Computed values

| Crystal | Space group | Functional | Theoretical smallest direct band-gap energy E$_g$,dir [eV] | Theoretical electronic band gap E$_g$ with SOC included [eV] | ρ$_{calc}$ [g/cm^3] | ΔE vs. competing phases [meV per atom] |
|---|---|---|---|---|---|---|
| LiAlTe2 | I-42d | hybrid DFT (HSE06) | 3.12 | 2.88 | 4.00 | -54 |